DFT results

crystal  symmetry  functional  heat released on formation per unit weight in the random phase approximation [kJ/g]
ZrTiB4  Immm  derived from the RPA on formation and cohesion (on PBEsol's orbitals)  3.253